1. Bi2PuO4Cl (P4/mmm): DFT (r2SCAN) D(EF) with spin-orbit interaction 0.21 per eV per atom
2. BaPaAs2 (R-3m): r2SCAN+rVV10 D(EF) with spin-orbit interaction 0.85 per eV per atom
3. Ta2Fe7 (Fmmm): DFT (r2SCAN) D(EF) with spin-orbit interaction 0.51 per eV per atom, cohesive energy with SOC 5.29 eV atom⁻¹
4. PdPtAu4 (Amm2): DFT (r2SCAN) D(EF) with spin-orbit interaction 0.34 per eV per atom
5. ZrTaCo4 (F-43m): DFT (r2SCAN) D(EF) with spin-orbit interaction 0.87 per eV per atom, cohesive energy with SOC 5.39 eV atom⁻¹
6. NiPt2 (Pnma): DFT (r2SCAN) D(EF) with spin-orbit interaction 0.69 per eV per atom, cohesive energy with SOC 5.04 eV atom⁻¹
7. Y6Au2C (P21/c): DFT (r2SCAN) D(EF) with spin-orbit interaction 1.07 per eV per atom
8. Ba2Pd6PtSi (C2/m): DFT (r2SCAN) D(EF) with spin-orbit interaction 0.27 per eV per atom
9. Hf3NbZn12 (P4/mmm): DFT (r2SCAN) D(EF) with spin-orbit interaction 0.53 per eV per atom, cohesive energy with SOC 2.84 eV atom⁻¹
10. CuMnAm2O6 (P21/c): r2SCAN+U D(EF) with spin-orbit interaction 0.56 per eV per atom
11. LaHfSn (P4/nmm): DFT (r2SCAN) D(EF) with spin-orbit interaction 0.51 per eV per atom
12. Sc6Pd5Au (Cmmm): DFT (r2SCAN) D(EF) with spin-orbit interaction 0.62 per eV per atom
13. SrInSn (P-6m2): DFT (r2SCAN) D(EF) with spin-orbit interaction 0.39 per eV per atom
14. VWMo14 (Cmmm): DFT (r2SCAN) D(EF) with spin-orbit interaction 0.50 per eV per atom
15. W7Mo (R-3m): DFT (r2SCAN) D(EF) with spin-orbit interaction 0.38 per eV per atom
16. SrPtAuIn2 (P4/nmm): DFT (r2SCAN) D(EF) with spin-orbit interaction 0.47 per eV per atom
17. Zr2NiPdAu2In2 (P-4m2): DFT (r2SCAN) D(EF) with spin-orbit interaction 0.45 per eV per atom
18. ScTaCoRu (F-43m): DFT (r2SCAN) D(EF) with spin-orbit interaction 0.34 per eV per atom, cohesive energy with SOC 5.99 eV atom⁻¹
19. Y3Au7Ge4 (C2/m): DFT (r2SCAN) D(EF) with spin-orbit interaction 0.25 per eV per atom
20. ordered Mn2FeSn0.5Si0.5 (P-4m2): DFT (r2SCAN) D(EF) with spin-orbit interaction 0.49 per eV per atom
21. BaPt2Au4 (I4/mmm): DFT (r2SCAN) D(EF) with spin-orbit interaction 0.41 per eV per atom
22. Ti3Sb (Pm-3m): DFT (r2SCAN) D(EF) with spin-orbit interaction 1.06 per eV per atom
23. Sr2Au6Al (Fm-3m): DFT (r2SCAN) D(EF) with spin-orbit interaction 0.32 per eV per atom
24. kagome LuV6Sn6: DFT (r2SCAN) D(EF) with spin-orbit interaction 0.30 per eV per atom